First-principles data

Crystal; Symmetry; Method; Result
Rb2Ca2PAs; P4mm; DFT-r2SCAN; "volume of the unit cell (6 atoms) 204.5 Å³; volume per atom 34.08 Å³"
Sr2MnMoO6; R-3, No. 148; r2SCAN+U; "volume of the unit cell (hexagonal axes, 30 atoms) 385.2 Å³; volume per atom 12.84 Å³"